orthorhombic tridymite (SiO2) in C2221 was studied in rigid-ion Morse (force field), where its cell volume (24 atoms) equals 364.9 Å³. Within r²SCAN+D3(BJ), Al2NP in R3m is found to have a cell volume (hexagonal axes, 12 atoms) of 177.6 Å³. Within PBEsol, AgZn2InS4 in I-42m is found to have a cell volume (Z = 2) of 342.4 Å³. Within SevenNet-0 (machine-learned potential), PdMn3Ti4 in P4/mmm, No. 123 is found to have a cell volume of 110.1 Å³ and a number of formula units Z of 1. Within r²SCAN+U, AlCo2LaO5 in P21/c, No. 14 is found to have a cell volume of 843.8 Å³ and a number of formula units Z of 8. Ba2SnBi5 in I4mm was studied in HISS, where its cell volume (16 atoms) equals 545.9 Å³. Within PET-MAD-S 1.6 (machine-learned potential), ZnCsAs in C2/m, No. 12 is found to have a cell volume of 394.5 Å³, a number of atoms in the cell of 12 and a volume per atom of 32.87 Å³. ZnO in P4/nmm, No. 129 was studied in rVV10, where its cell volume equals 55.20 Å³ and its number of atoms in the cell equals 4. Within r2SCAN, RhCuCsF6 in Imma, No. 74 is found to have a cell volume (Z = 4) of 565.6 Å³. Al2B4N5P in Cm, No. 8 was studied in rVV10, where its cell volume (Z = 2) equals 297.2 Å³. Within PET-OMat-S+D3(BJ) (machine-learned potential), KC2N2I in C2/m is found to have a cell volume of 292.5 Å³ and a number of formula units Z of 2. SnSc2FeO6 in P1, No. 1 was studied in r²SCAN+U, where its cell volume (10 atoms) equals 117.2 Å³. RuPrSi in P4/nmm, No. 129 was studied in PBEsol, where its cell volume equals 116.5 Å³ and its number of atoms in the cell equals 6. Al2PSb in Pmm2 was studied in PET-OMat-S (machine-learned potential), where its cell volume equals 301.2 Å³, its number of formula units Z equals 3 and its volume per atom equals 25.10 Å³. AlGaSb2 in P-4m2, No. 115 was studied in PBE, where its cell volume equals 120.1 Å³, its number of formula units Z equals 1 and its volume per atom equals 30.02 Å³. Cu2ZnIn2Se5 in Cm was studied in MACE-MPA-0+D3(BJ) (machine-learned potential), where its cell volume equals 481.1 Å³, its number of formula units Z equals 2 and its volume per atom equals 24.06 Å³.